DFT results

Crystal; Space group; Case; Functional; Volume [Å^3/atom]
GaAuTi; F4̄3m, #216; -3.6% biaxial strain in the (001) plane; MS2; 17.9
Fe2Mn0.5V0.5Al; I4mm; random alloy; DFT-r2SCAN; 12.2